| Compound | Space group | Functional | AMSET hole drift mobility at T = 600 K [cm² V⁻¹ s⁻¹] | AMSET-calculated p-type power factor maximized over carrier concentration at 600 K [μW/(cm K²)] | Thermoelectric power from AMSET for 10¹⁹ holes/cm³ at 600 K [μV K⁻¹] | p-type zT_max at 600 K for an assumed κ_lat | AMSET-calculated p-type mobility at 600 K along the axis with the second-highest mobility [cm² V⁻¹ s⁻¹] | Intrinsic hole–polar-phonon scattering rate at 600 K [per ps] |
|---|---|---|---|---|---|---|---|---|
| Y2TeSe2 | Immm | AMSET without the carriers' screening of phonons (r2SCAN's bands fitted to HSE06's, with spin-orbit coupling) | 11 | 5.5 | 357 | 0.27 | 10 | 261.2 |